Simulation summary

formula & symmetry & system & method & remark & energy of cleavage [J/m2] \\
\hline
NbGeTe4 & Cmc21 & sheet, 2 layers & r2SCAN+D3(BJ) & - & 0.41 \\
Ge2Si3C5 & Imm2 & sheet, 1 layer & r2SCAN+rVV10 & doubtful & 0.42 \\
YHBrI & P-3m1 & sheet, 2 layers & r2SCAN+rVV10 & - & 0.23 \\
CdAt₂ & #166 & 2D sheet, 4-layer slab & r2SCAN+D3(BJ) & - & 0.22 \\
In2TeSe & P63mc & sheet, 2 layers & r2SCAN+D3(BJ) & - & 0.25 \\
Sb₂OSSe & #12 & 2D sheet, number of layers: 1 & HSE06+D3 & - & 0.29 \\
ZrSe₂ & #186 & 2D sheet, number of layers: 1 & r2SCAN+D3(BJ) & - & 0.32 \\
CoS₂O₆F₂ & #147 & 2D sheet, 2-layer slab & r2SCAN+rVV10 & - & 0.21 \\